Simulation summary

Q: What does r²SCAN give for magnesium zinc fluoride (MgZn2F6) (No. 136)?
A: The cell volume V (18 atoms) is 203.4 Å³.